DFT results

Task: estimate the r2SCAN result for 2H-CuFeO2 (P63/mmc).
Answer: strain at ultimate tensile strength (UTS) 20 % and ideal tensile strength along the c axis 44.7 GPa